DFT results

Ta4Au (space group I4/m)
functional: SevenNet-0 (machine-learned potential)
remark: doubtful: it relaxed to a cell whose proportions differ from the given one's by over 8%
unit cell volume (Z = 2): 184.6 Å³

Pt2S2Se4Ti (space group P3m1, trigonal)
functional: r²SCAN+D3(BJ)
unit cell volume: 186.2 Å³
number of formula units Z: 1

O6ScTaZr (space group P42nm, tetragonal)
functional: DFT-PBEsol
unit cell volume (Z = 2): 217.3 Å³
volume per atom: 12.07 Å³

alpha-GeSe (space group Pnma)
functional: rVV10
unit cell volume (8 atoms): 200.5 Å³

AsGe3RbS5 (space group C2, monoclinic)
functional: r²SCAN+rVV10
unit cell volume: 998.4 Å³
number of atoms in the cell: 40

C6Cr3GeTe2 (space group P-6m2, hexagonal)
functional: DFT-r2SCAN
unit cell volume: 203.0 Å³
number of atoms in the cell: 12

CuLaOS (space group Cmme, orthorhombic)
functional: DFT (LDA)
unit cell volume (Z = 4): 273.1 Å³

NaS (space group P-6m2, hexagonal)
functional: DFT-HSE06
unit cell volume (4 atoms): 91.39 Å³

BiPtTeCl (space group Pca21)
functional: r²SCAN+rVV10
unit cell volume (Z = 4): 421.3 Å³

Cr3W5 (space group Im-3m, cubic)
functional: DFT-HSE06
unit cell volume (Z = 2): 227.3 Å³
volume per atom: 14.20 Å³

Ni3Zn22 (space group C2/m, monoclinic)
functional: DFT-r2SCAN
unit cell volume: 680.0 Å³
number of formula units Z: 2

HfSe3TeTi (space group Pm, monoclinic)
functional: r²SCAN+D3(BJ)
unit cell volume (6 atoms): 151.0 Å³